formula; symmetry; system; theory; computed band gap [eV]
Rb2PbZnF6; Fm-3m; pressurized to 7.5 GPa; BLYP; 3.99